First-principles data

Q: What does r2SCAN meta-GGA give for a (101) slab of tetragonal PdTl2 (I4/mcm, no. 140) (film 10.9 angstroms in thickness)?
A: The vacuum work function is 3.9 eV.

Task: estimate the r2SCAN+rVV10 result for tetragonal CuAl2(211) on top of cubic perovskite RbCaF3(110).
Answer: d_min (film–substrate) 1.78 Å and interface dipole 1.34 eV

Task: estimate the r2SCAN meta-GGA result for trigonal RbNaHgF6 (P312, no. 149).
Answer: V/N 19 A^3/atom

Task: estimate the r2SCAN with hybrid band edges result for a-AlN on a 3C-SiC substrate (remark: a learned potential made the glass; this method failed its lab check).
Answer: conduction-edge offset (AlN minus 3C-SiC) 1.843 eV and valence-edge offset (barrier for holes from 3C-SiC into AlN) -0.426 eV
Experiment gives the interface of SiC with AlN (wurtzite) a conduction band offset of 1.7 eV (AlN's edge is the higher, film, SiC is 4H polytype) and a valence band offset of 1.7 eV (in size, film, AlN grown on 6H-SiC, strained, extrapolated to zero thickness).